Calculated properties

According to r²SCAN, Y2MnRu3 in P63/mmc has a ΔEf of -0.31 eV atom⁻¹.
At the r²SCAN+rVV10 level, Ag2PbCl6 in C2/c shows a ΔEf of -0.83 eV atom⁻¹.
According to rVV10, GaTaO4 in C2/m (remark: doubtful: it includes the strain energy of another functional's geometry) has a ΔEf of -2.57 eV atom⁻¹.
At the r²SCAN+rVV10 level, LaBi3O6 in P1 shows a ΔEf of -1.93 eV atom⁻¹.
At the PET-OMat-S (machine-learned potential) level, Ta3ZrW2 in P4/mmm shows a ΔEf of 0.00 eV atom⁻¹.
According to r²SCAN, NbCoNiRh in Pmmm has a ΔEf of -0.29 eV atom⁻¹.
At the r²SCAN level, Co2Ni3In in Cm shows a ΔEf of -0.05 eV atom⁻¹.
According to r²SCAN, Ta4CoSi in Cmmm has a ΔEf of -0.39 eV atom⁻¹.
At the r²SCAN level, SrScS2F in P4/mmm shows a ΔEf of -2.83 eV atom⁻¹.
At the LDA level, PdPt3Te8 in R-3 shows a ΔEf of -0.31 eV atom⁻¹.
According to r²SCAN+rVV10, Ca3EuSb2O in I4mm has a ΔEf of -1.89 eV atom⁻¹.
According to r²SCAN, Ba2AgZn4Si3 in P-4m2 has a ΔEf of -0.29 eV atom⁻¹.
At the MACE-MPA-0 (machine-learned potential) level, SrPtO3 in Imma shows a ΔEf of -1.59 eV atom⁻¹.
According to r²SCAN, BaCaSn2 in Amm2 has a ΔEf of -0.76 eV atom⁻¹.
At the r²SCAN level, Ag4SnBi in F-43m shows a ΔEf of 0.11 eV atom⁻¹.
According to HSE06, SrCaAu2Al2 in P-3m1 (remark: doubtful: it includes the strain energy of another functional's geometry) has a ΔEf of -0.59 eV atom⁻¹.
At the r²SCAN level, W3VSe4Te4 in Pmm2 (remark: doubtful: it includes the strain energy of another functional's geometry) shows a ΔEf of -0.38 eV atom⁻¹.
According to GGA-PBEsol, Zr6RuIn2 in P-62m has a ΔEf of -0.33 eV atom⁻¹.
At the r²SCAN level, SrCoAs2 in Cmcm shows a ΔEf of -0.69 eV atom⁻¹.
At the RPA@r²SCAN level, WMo in Fd-3m shows a ΔEf of 0.00 eV atom⁻¹.
When As2Te3 (C2/m) is measured, the formation enthalpy is -9 kcal/mol (298 K). According to rev-vdW-DF2, monoclinic As2Te3 has a ΔEf of -0.01 eV atom⁻¹.
At the HSE06 level, Au6PNbS8 in P-4m2 shows a ΔEf of -0.16 eV atom⁻¹.
According to BEEF-vdW, ScZn3GaSe6 in R3m has a ΔEf of -0.86 eV atom⁻¹.
At the r²SCAN+D3(BJ) level, TaIrSi in Pnma shows a ΔEf of -0.91 eV atom⁻¹.